[vdW-DF2] Ba3Y2S6 (I4/mmm): cell volume V (Z = 2) = 713.7 Å³
[r²SCAN+rVV10] Cs2Cu2SnSe4 (Ibam): unit cell volume (Z = 4) = 1016 Å³
[r²SCAN] tetragonal CaZn6Si2 (P4/mmm): unit cell volume (Z = 1) = 146.2 Å³, volume per atom = 16.24 Å³
[r²SCAN+U] orthorhombic Na3MoO4 (Pmn2_1): unit cell volume = 247.4 Å³, number of atoms in the cell = 16
[TM] tetragonal zinc titanium nitride (I4_1/amd): unit-cell volume (16 atoms) = 157.4 Å³, volume per atom = 9.840 Å³
[HSE] BiMgVO5 (P21/c): unit cell volume = 446.7 Å³, number of formula units Z = 4
[PET-OMat-S (machine-learned potential)] trigonal Cr5VC4 (P-3m1): volume of the conventional unit cell (Z = 1) = 98.00 Å³
[GGA-PBEsol] cubic PbNbO3 (Pm-3m): volume of the conventional unit cell (Z = 1) = 65.89 Å³, volume per atom = 13.18 Å³
[r²SCAN+D3(BJ)] triclinic InGaSe2I2 (P1): conventional cell volume = 201.0 Å³, number of atoms in the cell = 6
[r²SCAN] V2Cr3 (I4/mmm): unit cell volume (Z = 2) = 119.8 Å³
[MACE-MPA-0 (machine-learned potential)] FeO (P42/mmc) (remark: not the ground state; doubtful: it relaxed to a cell whose proportions differ from the given one's by over 8%): conventional cell volume = 53.08 Å³, number of formula units Z = 2
[r²SCAN] tetragonal WNi4Al3 (I4/mmm): unit cell volume (Z = 2) = 197.1 Å³, volume per atom = 12.32 Å³
[GGA-PBEsol] trigonal Cd3MgSe3Te (P3m1): volume of the conventional unit cell = 234.8 Å³, number of formula units Z = 1
[MACE-MPA-0 (machine-learned potential)] CaSi2 (I4/mmm): unit cell volume (Z = 2) = 143.7 Å³, volume per atom = 23.95 Å³
[PET-MAD-S 1.6 (machine-learned potential)] orthorhombic nickel monosilicide (Pmmn): unit cell volume = 45.36 Å³, number of atoms in the cell = 4, volume per atom = 11.34 Å³
[r²SCAN] iridarsenite (IrAs2) (P21/c): unit cell volume (Z = 4) = 211.7 Å³, volume per atom = 17.64 Å³